Calculated properties

r²SCAN gives Ba$_3$LaN$_6$Pa$_2$ in C2/m, no. 12 an energy above hull of 0.0 meV/atom, a cohesive energy of 5.73 eV/atom, a states at Fermi level of 0.24 per eV per atom, an unenhanced Sommerfeld coefficient of 6.8 mJ/(mol K²), a density of 8.02 g/cm³ and a formation energy with spin-orbit coupling of -1.448 eV/atom.